DFT results

CrGaInO6Sc (R3)
functional: PBEsol
cell volume (hexagonal axes, Z = 3): 325.1 Å³
volume per atom: 10.84 Å³

Ce2SnO2 (I4/mmm)
functional: r2SCAN
cell volume (Z = 2): 215.0 Å³
volume per atom: 21.50 Å³

Ge4PbSiTa2 (P-42m)
functional: r2SCAN
cell volume: 207.4 Å³
number of formula units Z: 1

Ba4Bi2O (I4mm)
functional: PBEsol
cell volume (14 atoms): 508.3 Å³